Calculated properties

Compound, Space group, Theory, Largest on-site spin moment (sphere-integrated) [μB], Energy of the most stable non-altermagnetic spin configuration with respect to the most stable altermagnetic one [meV per magnetic atom]
LaY2Co6, P6/mmm, DFT (r2SCAN), 1.66, -244